Computed values

HSE06+SOC predicts that mobile electrons in zinc-blende AlSb has a highest power factor over relaxation time (with a coefficient of at least 100 microvolt per K, 300 K) of 15 ×10¹⁰ W/(m K² s).
r²SCAN+U gives SrCuCoF6 (space group C2) a nearest neighbours (Cu–F) of 1.92 Å, a nearest neighbours (Co–F) of 1.99 Å and a nearest neighbours (Sr–F) of 2.41 Å.
r2SCAN predicts that V4GaC3 (space group P63/mmc) has a resistivity rise at 300 K of 0.46 % per K, a resistivity at 77 K of 2.2 μΩ cm, a resistivity of 8nm wire along best of three axes at 300 K of 41 μΩ cm, a current weighted mean free path at 300 K of 6.9 nm, a Drude lifetime at 300 K of 22 fs and an electronic thermal conductivity by Wiedemann Franz at 300 K of 22 W/(m K).
r²SCAN+rVV10 predicts that C3H10Mn2N2Se2 (space group Cmc21) has an elastic constant (C44) of 5.8 GPa, an elastic constant (C55) of 6.8 GPa and an elastic constant (C66) of 6.0 GPa.
r2SCAN predicts that LaAgAu4 (space group F-43m) has a plasma frequency of 3.58 eV, a rms Fermi velocity of 4.46 ×10⁵ m/s and a resistivity times mean free path of 19.1 ×10⁻¹⁶ Ω m².
r2SCAN predicts that the (110) surface plane of YScN2 (space group P4/mmm) (top layer YScN2, then YScN2) has an outer atoms move out from slab middle (Y) of 0.05 Å and an outer atoms move out from slab middle (Sc) of -0.20 Å.
r2SCAN gives Li20Ni6N9 (space group P-62m) a formation energy of -0.41 eV/atom.
r²SCAN+rVV10 predicts that BaO-terminated BaZrO3 (001) with a Pt (111) overlayer (remark: this method failed a lab check: a work of adhesion's change between two substrates) has a work of separation of 0.98 J/m², a work of adhesion (at most twice the metal's surface energy) of 0.98 J/m² and a contact angle of 122 degrees.
r²SCAN+rVV10 predicts that PaPo2 (space group Immm) has a plasma frequency of 1.60 eV, a rms Fermi velocity of 3.07 ×10⁵ m/s, a resistivity times mean free path of 116 ×10⁻¹⁶ Ω m², a lowest plasma frequency of 0.19 eV, a highest plasma frequency of 2.72 eV and a resistivity times mean free path along best axis of 49.1 ×10⁻¹⁶ Ω m².
HSE06 predicts that MgGa3SnP5 (space group C2221) has a calculated band gap of 2.03 eV.
B3LYP gives FrCsPb2F6 (space group Fm-3m) (-2.4% (111) biaxial strain) a calculated band gap of 4.34 eV.
r²SCAN shifted to the HSE06 gap predicts that CuSbS2 (space group C2/c) has a refractive index at 589 nm (at 21° from a) of 3.63, a refractive index at 589 nm (along b) of 3.68 and a refractive index at 589 nm (at 33° from c) of 4.91.
r2SCAN gives CuGeO3 (space group P-1) an energy above hull of 62 meV/atom, a cohesive energy of 4.60 eV/atom and a density of 5.38 g/cm³. Experimentally, CuGeO3 (Pmma) has a density of 5.1 g/cm³ (300 K).
r2SCAN predicts that Ca2BiO2(AsO4) (space group Cmc21) has a static dielectric constant of 11.7.
r²SCAN+rVV10 predicts that a film of orthorhombic LaGaO3 (110) on α-Cr2O3 (01-12) has a work of separation of 1.92 J/m², a shortest distance across of 1.95 Å and an interface dipole of -1.31 eV.
r²SCAN+rVV10 predicts that Ta2S (space group P4/nmm) has a states at the Fermi level per eV per atom of its element (Ta 5d) of 0.79 and a states at the Fermi level per eV per atom of its element (S 3p) of 0.11.
r²SCAN+U gives Sc2V3O8 (space group P-1) an elastic constant (C24) of -4.0 GPa, an elastic constant (C25) of 18.5 GPa, an elastic constant (C26) of 3.6 GPa, an elastic constant (C34) of -7.3 GPa, an elastic constant (C35) of -6.0 GPa and an elastic constant (C36) of 1.1 GPa.
r2SCAN predicts that LuAgPb (space group P-62m) has an electrons per atom (filled shells, Pb 6s) of 1.5, a band centre from the Fermi level (filled shells, Pb 6s) of -9.58 eV, an electrons per atom (filled shells, Pb 6p) of 3.3 and a band centre from the Fermi level (filled shells, Pb 6p) of -2.86 eV.
r2SCAN predicts that Co4Rh3 (space group I4/mmm) has an interband ε2 (0.5 eV) of 98, an interband ε2 (0.75 eV) of 59, an interband ε2 (1 eV) of 52, an interband ε2 (1.25 eV) of 40, an interband ε2 (1.5 eV) of 35 and an interband ε2 (2 eV) of 25.
r²SCAN and r²SCAN+rVV10 predicts that Mo3Se2S4 (space group P-6m2) has a static dielectric constant of 11.8.
r²SCAN+rVV10 with HSE06 band edges gives the cubic PrN (100)/orthorhombic BaTiO3 (100) interface (remark: 4f levels left out) a valence offset (film less substrate) of 2.27 eV and a conduction offset (film less substrate) of -0.825 eV.
r2SCAN predicts that CeMgSn2 (space group I-42m) has a plasma frequency of 1.68 eV, a rms Fermi velocity of 3.62 ×10⁵ m/s, a resistivity times mean free path of 66.1 ×10⁻¹⁶ Ω m², a lowest plasma frequency of 1.39 eV, a highest plasma frequency of 1.80 eV and a resistivity times mean free path along best axis of 58.9 ×10⁻¹⁶ Ω m².
r2SCAN predicts that RbHgAlF6 (space group P312) has a nearest neighbours (Al–F) of 1.82 Å, a nearest neighbours (Hg–F) of 2.30 Å and a nearest neighbours (Rb–F) of 2.82 Å.
r²SCAN+U+rVV10 predicts that MnF4 (space group P21/c) (at a temperature of 300 K) has a lattice thermal conductivity within one 100 nm grain (a) of 0.86 W/(m K), a lattice thermal conductivity within one 100 nm grain (b) of 1.8 W/(m K) and a lattice thermal conductivity within one 100 nm grain (c) of 2.7 W/(m K).
r²SCAN with spin-orbit coupling predicts that chalcopyrite ZnGeSb2 (space group I-42d) has an inversion energy by r2SCAN (negative if inverted) of 0.05 eV.
r2SCAN gives Pd12Pt5Au (space group C2/m) a states at the Fermi level per eV per atom of its element (Pd 4d) of 1.23, a states at the Fermi level per eV per atom of its element (Pt 5d) of 1.47 and a states at the Fermi level per eV per atom of its element (Au 5d) of 0.39.
r²SCAN with HSE06 band edges predicts that V_Si in BaSi6N8 (space group Imm2) (crystallographic site 4d, (x, y, z) = (0, 0.37, 0.48)) has a zero phonon line (electron capture at charge -1) of 2.59 eV, a relaxation energy (electron capture at charge -1) of 0.75 eV, a mean phonon energy (electron capture at charge -1) of 89 meV, a lower bound on the Huang Rhys factor (electron capture at charge -1) of 8.4, a classical barrier to nonradiative capture (electron capture at charge -1) of 1.13 eV and an emission peak if radiative (electron capture at charge -1) of 1.84 eV.
r²SCAN+rVV10 gives stannite CuZn2InS4 a lattice thermal conductivity in its best direction at 300 K by the Boltzmann equation in r2SCAN of 14.56 W/(m K).
r2SCAN gives Ti3Ru2Ir (space group I4/mmm) (+2.4% biaxial strain in the (001) plane) a volume of 15.0 Å³/atom.
r²SCAN+rVV10 predicts that melt-quenched amorphous indium gallium germanium oxide (In0.5Ga0.3Ge0.2O1.6) (remark: a learned potential made the glass; this method failed its lab check; its conductivities tend to be low) has a Allen-Feldman thermal conductivity at 300 K of 0.755 W/(m K) and a thermal diffusivity at 300 K of 0.305 mm²/s.
r2SCAN predicts that Hf3TaC4 (space group Cmmm) has a wavelength (dip in reflectance) of 740 nm and a reflectance (dip in reflectance) of 29 %.
r2SCAN predicts that Ti5Cr7 (space group P-3m1) has a plasma frequency of 2.89 eV, a rms Fermi velocity of 2.41 ×10⁵ m/s, a resistivity times mean free path of 16.2 ×10⁻¹⁶ Ω m², a lowest plasma frequency of 1.67 eV, a highest plasma frequency of 3.34 eV and a resistivity times mean free path along best axis of 12.6 ×10⁻¹⁶ Ω m².